First-principles data

With DFT (r2SCAN), we obtain for B2 ScIr (Pm-3m) a volume of the unit cell of 33.33 Å³, a number of atoms in the cell of 2 and a volume per atom of 16.67 Å³.
With PET-OMAD-S (machine-learned potential), we obtain for orthorhombic Au3Bi2Sn (Fmmm) a unit cell volume (Z = 4) of 581.4 Å³.
Calculations on rhombohedral Am4CeN5 (R-3m) with DFT (r2SCAN) yield a unit-cell volume (hexagonal axes) of 476.1 Å³, a number of atoms in the cell of 30 and a volume per atom of 15.87 Å³.
Calculations on monoclinic Br4CdNb (C2/m) with rVV10 (remark: doubtful: it relaxed to a cell whose proportions differ from the given one's by over 8%) yield a unit cell volume of 346.0 Å³, a number of formula units Z of 2 and a volume per atom of 28.83 Å³.
Calculations on monoclinic Bi3LaO4S2 (Pc) with DFT (r2SCAN) yield a conventional cell volume of 370.8 Å³ and a number of atoms in the cell of 20.
Calculations on h-scandium mononitride (P6_3/mmc) with PET-MAD-S 1.6 (machine-learned potential) yield a cell volume (Z = 2) of 53.27 Å³.
With DFT (PBEsol), we obtain for hexagonal CaNi2Si (P6_3/mmc) a unit-cell volume (8 atoms) of 131.4 Å³.
With hybrid DFT (HSE06), we obtain for cubic Au4Bi3Ca4Sb (P-43m) a volume of the unit cell of 324.9 Å³, a number of formula units Z of 1 and a volume per atom of 27.08 Å³.
Calculations on LaW2AsO9 (C2/c) with DFT (r2SCAN) yield a unit-cell volume (Z = 8) of 1767 Å³.
With PET-MAD-S 1.6 (machine-learned potential), we obtain for ZnGeN2 (R-3m) a cell volume (hexagonal axes) of 113.8 Å³, a number of formula units Z of 3 and a volume per atom of 9.487 Å³.
With DFT (r2SCAN), we obtain for orthorhombic Mo5Nb3 (Imm2) a unit cell volume of 262.7 Å³ and a number of formula units Z of 2.
Calculations on tetragonal ISe2Tl5 (I4/mcm) with r2SCAN+rVV10 yield a unit cell volume of 1017 Å³ and a number of atoms in the cell of 32.